Calculated properties

Calculations on La₃Ag₁₁ (#71) with r2SCAN+rVV10 yield a bulk modulus K of 82 GPa.
Calculations on MgHgTe₂ (#156) with DFT (PBEsol) yield a minimum optical phonon frequency ω_min at the Γ point (imaginary modes negative) of 25.13 cm⁻¹, an average lattice thermal conductivity at 300 K of 2.120 W/mK, a basal-plane (⊥ c) lattice thermal conductivity at T = 300 K of 2.327 W/mK, a κL,c(300 K) of 1.704 W/mK and a lattice thermal conductivity (κxx + κyy + κzz)/3 at 300 K with one isotope per element of 2.134 W/mK.
Calculations on HfTaNb (Imma) with HSE06 hybrid DFT yield a minimum optical phonon frequency ω_min at the Γ point (imaginary modes negative) of 31.62 cm⁻¹.
Calculations on ScMoFe (Imma) with r2SCAN meta-GGA yield a theoretical energy gap of 0.00 eV.
With r2SCAN meta-GGA, we obtain for CaYB12 (P4/mmm) a plasma energy ħω_p of 3.89 eV, a square root of the mean-square Fermi velocity of 8.78 ×10⁵ m/s, a ρ·λ of 29.1 ×10⁻¹⁶ Ω m², a smallest intraband plasma frequency of 3.31 eV, a plasma frequency along the direction where it is highest of 4.15 eV and a ρ × λ (best axis) of 25.6 ×10⁻¹⁶ Ω m².
Calculations on U₂SbO₂ (#139) with r2SCAN meta-GGA yield a lightness in the CIE L*a*b* color space of 63, a color coordinate a* of 3, a b* value of 2 and a chroma C* of 4.
With r2SCAN meta-GGA, we obtain for BaAg₂In₃ (#63) a width of the photon-energy range with hyperbolic dispersion of 0.00 eV and an absorptive part ε2 of the interband dielectric function averaged from 800 to 2500 nm of 39.
With r2SCAN meta-GGA, we obtain for Ni5AuAl6 (Cmmm) a ΔEf of -0.58 eV/atom.
With r2SCAN meta-GGA, we obtain for Zr₂B (#136) an average volume per atom of 19.0 Å^3/atom.
With r2SCAN meta-GGA, we obtain for TaRu₅ (#15) a near-Fermi-level density of states (DOS, window half-width ≈ 0.4 eV) of 0.952 states/eV per atom.
With HSE06 + spin-orbit coupling, we obtain for n-type carriers in Ag₂Sc₂ZrS₆ (#162) a maximum S²σ/τ at 300 K of 14 ×10¹⁰ W/(m K² s), a maximum S²σ/τ at 600 K of 36 ×10¹⁰ W/(m K² s) and a maximum S²σ/τ at 900 K of 59 ×10¹⁰ W/(m K² s).
With HSE06 hybrid DFT, we obtain for rubidium auride (RbAu) (#218) a theoretical minimum direct band gap of 1.55 eV and a theoretical electronic band gap Eg with SOC included of 1.48 eV.
Calculations on BaPdPtGa₂ (#119) with r2SCAN meta-GGA yield a DOS at EF of 0.45 per eV per atom.
With r2SCAN+rVV10, we obtain for RbLuS₂ (#166) an n-type DOS effective mass of 1.3 m_0, a NC (300 K) of 3.6e+19 per cm³, an energy of the next conduction band above the lowest one of 2.45 eV, an effective mass of holes of 0.80 m_0, a hole DOS effective mass of 1.7 m_0 and a valence band effective density of states Nv at 300 K of 5.5e+19 per cm³.
With r2SCAN meta-GGA, we obtain for Sc₂MnAl (#123) a number of 3d electrons per scandium atom in filled states of 2.0, a mean energy of the filled scandium 3d states measured from the Fermi level of -1.57 eV, a number of 3d electrons per manganese atom in filled states of 5.5, a mean energy of the filled manganese 3d states measured from the Fermi level of -3.11 eV, a number of 3p electrons per aluminum atom in filled states of 2.6 and a mean energy of the filled aluminum 3p states measured from the Fermi level of -2.33 eV.
Calculations on NaLiO₂ (#194) with DFT-LDA yield a minimum optical phonon frequency ω_min at the Γ point (imaginary modes negative) of 99.10 cm⁻¹, a relative permittivity εr (electronic contribution, averaged over directions) of 2.784, a n_avg (long-wavelength limit, mean over directions) of 1.669 and a signed birefringence (nε − nω) of 0.142.